{"compound": "triclinic In₂GaCl₃", "space_group": "P1̄, No. 2", "method": "r2SCAN+rVV10 shifted to the HSE06 gap", "refractive index in the long-wavelength limit": 2.51, "ion-clamped dielectric constant": 6.31, "optical constant n at 589 nm": 2.84, "birefringence in the long-wavelength limit": 0.278, "birefringence at a wavelength of 589 nm": 0.532, "direct absorption edge (α = 1 μm⁻¹) [eV]": 2.02}